Sr-Ca-Ga compound SrCa2Ga (P4mm, no. 99); PET-OMAD-S (machine-learned potential) (remark: without LO-TO splitting); highest zone-center phonon 155 cm⁻¹